1. Fe7 Ga1 (I4/mmm, no. 139): PBEsol cell volume V (16 atoms) 179.9 Å³, volume per atom 11.24 Å³
2. Cl6 Sn2 Zn1 (P1, no. 1): r2SCAN cell volume V (Z = 2) 545.6 Å³
3. Mo1 S5 Se1 W2 (Cm, no. 8): PBE+D3(BJ) unit cell volume (Z = 2) 319.4 Å³
4. Co3 In3 Pd2 (P-62m, no. 189): PBEsol cell volume 128.2 Å³, number of formula units Z 1
5. Au1 In1 Pd4 (C2/m, no. 12): r2SCAN cell volume 193.3 Å³, number of formula units Z 2
6. Au1 Ba2 I1 O2 (R-3m, no. 166): PBEsol unit cell volume (hexagonal axes) 500.1 Å³, number of atoms in the cell 18
7. C1 Cr1 N2 Nb2 (Pm, no. 6): r2SCAN unit cell volume 60.89 Å³, number of atoms in the cell 6
8. In2 O6 W1 (P212121, no. 19): HSE06 cell volume V 882.7 Å³, number of formula units Z 8, volume per atom 12.26 Å³
9. Al1 Au2 Mg1 Zn1 (P3m1, no. 156): r²SCAN-L volume of the conventional unit cell 91.06 Å³, number of formula units Z 1
10. MgIn3 (Pm-3m): PBEsol+SOC cell volume V (4 atoms) 95.46 Å³, volume per atom 23.87 Å³
11. Ba1 La2 Te4 (I-42d, no. 122): r²SCAN+rVV10 conventional cell volume (Z = 4) 960.4 Å³, volume per atom 34.30 Å³
12. Al2 Ru1 (I4/mmm, no. 139): PBE volume of the conventional unit cell (Z = 2) 84.38 Å³, volume per atom 14.06 Å³